DFT results

With r²SCAN, we obtain for HfZn2Ga5 [C2/m] a C46 of -17.0 GPa. Calculations on LuPd (100) on LiTaO₃ (112̄0) with r2SCAN+rVV10 yield a smallest cross-interface atomic separation of 2.12 Å and an interface dipole potential step ΔV of 0.0306 eV. With r²SCAN, we obtain for the strontium lead fluoride SrPbF₆ [#225] an EFG Vzz (Sr) of 0.00 ×10²¹ V/m², an EFG Vzz (Pb) of 0.00 ×10²¹ V/m², an EFG Vzz (F) of 14.0 ×10²¹ V/m² and a (Vxx − Vyy)/Vzz at the F site of 0.00. Calculations on the lithium magnesium aluminum hydride LiMgAlH₆ [#150] with r²SCAN yield a u_rms of H along c at 298 K of 0.157 Å and a root mean square atomic displacement (H, ⊥ c, 298 K) of 0.150 Å.